First-principles data

r²SCAN+rVV10 gives BaZnSb2 in I4/mmm, #139 a cell volume V of 475.5 Å³, a number of formula units Z of 4 and a volume per atom of 29.72 Å³.